Calculated properties

At the PBEsol level, TiNi2Pd2Cu3 (P4mm, tetragonal) shows a density of states within about 0.2 eV of the Fermi level of 0.313 states/eV per atom. According to r2SCAN, BaAgAl2 (R-3m, rhombohedral) has a density of states within about 0.2 eV of the Fermi level of 0.739 states/eV per atom, a mean Fermi velocity of 4.377 10⁵ m/s, a Drude plasma energy (mean over directions) of 4.532 eV, a resistivity times mean free path, ρλ (mean over directions) of 14.62 10⁻¹⁶ Ω m², a resistivity times mean free path, ρλ (in the basal plane) of 13.37 10⁻¹⁶ Ω m² and a resistivity times mean free path, ρλ (along c) of 17.98 10⁻¹⁶ Ω m². At the r2SCAN level, ordered Sn0.25Si0.25Ge0.5 (R3m, rhombohedral) (1 GPa) shows a density of states within about 0.2 eV of the Fermi level of 0.020 states/eV per atom. According to PBEsol, GaGeSb (R-3m, rhombohedral) has a density of states within about 0.2 eV of the Fermi level of 0.116 states/eV per atom, a shear modulus (Hill average) of 30.10 GPa, a Young's modulus (Hill average) of 76.27 GPa, an elastic constant C11 of 94.05 GPa, an elastic constant C12 of 34.78 GPa and an elastic constant C13 of 29.68 GPa. At the HSEsol+SOC level, La3In2 (Immm, orthorhombic) ((010)-plane biaxial strain: -1.2%) shows a density of states within about 0.2 eV of the Fermi level of 0.595 states/eV per atom, an energy relative to the unstrained cell of 2.326 meV/atom and a mean in-plane stress, positive in tension of -1.026 GPa. According to HSE06, HfTiRuN3 (I4mm, tetragonal) has a density of states within about 0.2 eV of the Fermi level of 0.166 states/eV per atom. At the PBEsol+SOC level, hexagonal molybdenum phosphide ((11-20)-plane biaxial strain: -2%) shows a density of states within about 0.2 eV of the Fermi level of 0.397 states/eV per atom, a mean Fermi velocity of 6.118 10⁵ m/s, an energy relative to the unstrained cell of 17.44 meV/atom and a mean in-plane stress, positive in tension of -9.887 GPa. According to HSE06, ordered TiS0.5Se0.5Te (P3m1, trigonal) has a density of states within about 0.2 eV of the Fermi level of 0.294 states/eV per atom. At the vdW-DF3-opt1 level, TiPt2S2Se4 (P3m1, trigonal) (lattice fixed to that of ZrPt2S2Se4) shows a density of states within about 0.2 eV of the Fermi level of 0.286 states/eV per atom. According to LDA, Ta2CrS5Se (Cm) has a density of states within about 0.2 eV of the Fermi level of 0.636 states/eV per atom, a spin polarisation near the Fermi level of -47.39 % and a largest spin moment on one atom of 1.455 μB. At the PBEsol level, the (110) surface of Co3Cu (P4/mmm, tetragonal) (t_film = 5.2 Å) shows a density of states within about 0.2 eV of the Fermi level of 1.288 states/eV per atom, a spin polarisation near the Fermi level of -71.89 % and a largest spin moment on one atom of 1.839 μB. At the HSE06 level, HfZrN2 (R-3m) shows a density of states within about 0.2 eV of the Fermi level of 0.282 states/eV per atom and a mean Fermi velocity of 9.122 10⁵ m/s. According to HSE06, ScZrSnN (P6_3mc, hexagonal) has a density of states within about 0.2 eV of the Fermi level of 0.316 states/eV per atom. At the HSE06 level, the (100) surface of Zr4TiZn (Cmmm, orthorhombic) (t_film = 10.8 Å) shows a density of states within about 0.2 eV of the Fermi level of 1.026 states/eV per atom. According to LAK, Ti2V2C3 (R3m, rhombohedral) (6 GPa) (remark: doubtful: the average over energy may be far from the value at the Fermi level itself, and can even change the other way) has a density of states within about 0.2 eV of the Fermi level of 0.373 states/eV per atom. According to HSEsol+SOC, HfAlS (P4/nmm, tetragonal) has a density of states within about 0.2 eV of the Fermi level of 0.197 states/eV per atom. According to PBEsol, TbSF (P4/nmm) has a density of states within about 0.2 eV of the Fermi level of 2.360 states/eV per atom, a spin polarisation near the Fermi level of -100 % and a largest spin moment on one atom of 5.795 μB. At the r2SCAN level, Ti3TaNi2 (Fmm2) (on the lattice of Zr3TaNi2) shows a density of states within about 0.2 eV of the Fermi level of 1.362 states/eV per atom, a Drude plasma energy (mean over directions) of 1.930 eV and a resistivity times mean free path, ρλ (mean over directions) of 21.08 10⁻¹⁶ Ω m². At the r2SCAN level, ordered In0.75Ga0.25As (I4/mmm, tetragonal) ((001)-plane biaxial strain: +0.8%) shows a density of states within about 0.2 eV of the Fermi level of 0.544 states/eV per atom, an energy relative to the unstrained cell of 1.458 meV/atom and a mean in-plane stress, positive in tension of 1.302 GPa. At the HSE06 level, CoNiAl (P3m1, trigonal) (remark: doubtful: the cell isn't fully relaxed) shows a density of states within about 0.2 eV of the Fermi level of 0.304 states/eV per atom, a spin polarisation near the Fermi level of -8.40 % and a largest spin moment on one atom of 1.955 μB. According to PBEsol+SOC, Zr2CoRh (P4/mmm, tetragonal) has a density of states within about 0.2 eV of the Fermi level of 1.062 states/eV per atom, a largest spin moment on one atom of 1.001 μB and a largest orbital moment on one atom, in size of 0.064 μB. According to HSE06, ordered In0.5Al1.5NAs (Cm, monoclinic) has a density of states within about 0.2 eV of the Fermi level of 0.062 states/eV per atom. According to PBEsol, lutetium monoxide (P6_3/mmc, hexagonal) has a density of states within about 0.2 eV of the Fermi level of 0.279 states/eV per atom, a mean Fermi velocity of 4.545 10⁵ m/s, a Drude plasma energy (mean over directions) of 5.122 eV, a Drude plasma energy (in the basal plane) of 3.865 eV, a Drude plasma energy (along c) of 6.989 eV and a resistivity times mean free path, ρλ (mean over directions) of 12.47 10⁻¹⁶ Ω m². According to LDA, FeNi2Te4 (C2/m, monoclinic) ((001)-plane biaxial strain: +3%) has a density of states within about 0.2 eV of the Fermi level of 0.883 states/eV per atom. At the HSE06 level, Nb5Cd (Cmmm, orthorhombic) shows a density of states within about 0.2 eV of the Fermi level of 0.680 states/eV per atom, a shear modulus (Hill average) of 54.64 GPa, a Young's modulus (Hill average) of 146.5 GPa, a Poisson's ratio (Hill average) of 0.341, a longitudinal speed of sound in a polycrystal of 5.084 km/s and a transverse speed of sound in a polycrystal of 2.498 km/s. At the r2SCAN level, InCrO2 (R-3m, rhombohedral) ((11-20)-plane biaxial strain: +1.5%) shows a density of states within about 0.2 eV of the Fermi level of 0.043 states/eV per atom, a largest spin moment on one atom of 2.608 μB, an energy relative to the unstrained cell of 6.324 meV/atom and a mean in-plane stress, positive in tension of 5.148 GPa. According to MS2, ZnGa2GeO6 (P-6m2, hexagonal) has a density of states within about 0.2 eV of the Fermi level of 0.067 states/eV per atom. According to PBEsol, the (11-20) surface of Hf2ZrNbN4 (R-3m) (4.7 Å film) has a density of states within about 0.2 eV of the Fermi level of 0.615 states/eV per atom. At the r2SCAN level, SrNb2Au2 (I4/mmm) shows a density of states within about 0.2 eV of the Fermi level of 0.989 states/eV per atom. According to r2SCAN, SiPb (Ibam, orthorhombic) (lattice fixed to that of SiSn) (remark: doubtful) has a density of states within about 0.2 eV of the Fermi level of 0.505 states/eV per atom. According to mBEEF, BaMgTl3 (I-4m2) has a density of states within about 0.2 eV of the Fermi level of 0.363 states/eV per atom. At the PBEsol level, η-AuSn4 (Ccce, orthorhombic) (under +1.5% shear between [010] and [001]) shows a density of states within about 0.2 eV of the Fermi level of 0.442 states/eV per atom and a shear stress of 0.068 GPa.